Ag2InBSe4 (space group I-4) | r2SCAN | volume of the conventional unit cell (16 atoms): 375.8 Å³
Cd4 S1 Se1 Te2 (space group Pmm2) | MACE-MPA-0 (machine-learned potential) | volume of the unit cell: 257.3 Å³ | number of formula units Z: 1
SnSi3C2Ge2 (space group Pmm2) | PBEsol | volume of the conventional unit cell: 131.5 Å³ | number of atoms in the cell: 8
greenockite (cadmium sulfide) | PBEsol | cell volume (4 atoms): 99.29 Å³
cubic BaTiO3 (space group Pm-3m) | revPBE+D3 | unit-cell volume: 63.70 Å³ | number of atoms in the cell: 5
A-type yttrium oxide | PET-MAD-S 1.6 (machine-learned potential) | volume of the conventional unit cell (5 atoms): 67.94 Å³
Cr2 Ge3 Ti3 (space group P63/mcm) | PBEsol | unit cell volume: 225.6 Å³ | number of formula units Z: 2 | volume per atom: 14.10 Å³
C2 Cd1 Hf3 (space group P63/mmc) | PBEsol | unit cell volume (Z = 2): 186.3 Å³
La5Sb4Te (space group Immm) | r2SCAN+rVV10 | unit cell volume: 692.2 Å³ | number of atoms in the cell: 20
Ta3B8 (space group P6/mmm) | r2SCAN | unit cell volume (Z = 1): 105.4 Å³
C9H9CrNO7 (space group Cc) | r2SCAN+rVV10 | volume of the conventional unit cell: 1150 Å³ | number of formula units Z: 4
Bi4 Br1 I3 (space group Cm) | r2SCAN+D3(BJ) | unit cell volume: 637.4 Å³ | number of formula units Z: 2